{"compound": "In0.8125Ga0.1875P/In0.75Ga0.25As on InP(001)", "method": "HSE06 with spin–orbit coupling", "electron barrier from the first layer into the second [eV]": -0.484, "hole barrier from the first layer into the second [eV]": -0.436, "calculated first layer's gap [eV]": 1.368, "calculated second layer's gap [eV]": 0.448}
{"compound": "Ge/AlAsP (P content 31.25%) interface (substrate: GaAs(110))", "method": "HSE06 with spin–orbit coupling", "remark": "this method failed a lab check: barrier for electrons", "electron barrier from the first layer into the second [eV]": -0.0850}
{"compound": "InAlP (In content 37.5%)/GaAsP (P content 6.25%) interface (substrate: GaAs(001))", "method": "HSE06 with spin–orbit coupling", "electron barrier from the first layer into the second [eV]": -0.006, "hole barrier from the first layer into the second [eV]": -0.780, "calculated first layer's gap [eV]": 2.141, "calculated second layer's gap [eV]": 1.354}
{"compound": "In0.0625Al0.9375As0.6875P0.3125/Ge interface (substrate: Ge(110))", "method": "HSE06 with spin–orbit coupling", "remark": "this method failed a lab check: barrier for electrons", "electron barrier from the first layer into the second [eV]": 0.019}
{"compound": "β-(Al0.25Ga0.75)2O3/β-(Al0.375Ga0.625)2O3 interface (substrate: β-Ga2O3(001))", "method": "a dielectric-dependent hybrid with spin–orbit coupling", "electron barrier from the first layer into the second [eV]": 0.230, "calculated first layer's gap [eV]": 5.391, "calculated second layer's gap [eV]": 5.714}
{"compound": "In0.1875Ga0.8125As0.1875Sb0.8125/InAs interface (substrate: GaSb(001))", "method": "HSE06 with spin–orbit coupling", "electron barrier from the first layer into the second [eV]": -0.589, "hole barrier from the first layer into the second [eV]": 0.508, "calculated first layer's gap [eV]": 0.344, "calculated second layer's gap [eV]": 0.263}
{"compound": "In0.0625Al0.6875Ga0.25As/AlAs interface (substrate: GaAs(001))", "method": "HSE06 with spin–orbit coupling", "electron barrier from the first layer into the second [eV]": -0.159, "hole barrier from the first layer into the second [eV]": 0.210, "calculated first layer's gap [eV]": 1.920, "calculated second layer's gap [eV]": 1.971}
{"compound": "AgNbO3/La0.5Bi0.5ScO3 on AgNbO3(001)", "method": "a dielectric-dependent hybrid with spin–orbit coupling", "remark": "this method failed a lab check: barrier for electrons", "electron barrier from the first layer into the second [eV]": 1.621}
{"compound": "AlGaP (Al content 56.25%)/AlAsP (P content 50%) interface (substrate: GaP(001))", "method": "HSE06 with spin–orbit coupling", "electron barrier from the first layer into the second [eV]": -0.218, "hole barrier from the first layer into the second [eV]": -0.141, "calculated first layer's gap [eV]": 2.211, "calculated second layer's gap [eV]": 1.852}
{"compound": "BaTiO3/YSc0.5In0.5O3 on Ba0.5Sr0.5TiO3(001)", "method": "a dielectric-dependent hybrid with spin–orbit coupling", "remark": "this method failed a lab check: barrier for electrons", "electron barrier from the first layer into the second [eV]": 2.80}
{"compound": "Hg0.125Zn0.5Mg0.375S0.375Se0.625/Hg0.1875Mg0.8125S0.6875Se0.3125 interface (substrate: GaAs(001))", "method": "HSE06 with spin–orbit coupling", "electron barrier from the first layer into the second [eV]": -0.041, "hole barrier from the first layer into the second [eV]": 0.429, "calculated first layer's gap [eV]": 2.380, "calculated second layer's gap [eV]": 2.768}
{"compound": "SrZrO3/PbZrO3 on BiSc0.25In0.75O3(001)", "method": "a dielectric-dependent hybrid with spin–orbit coupling", "remark": "this method failed a lab check: barrier for electrons", "electron barrier from the first layer into the second [eV]": -1.094}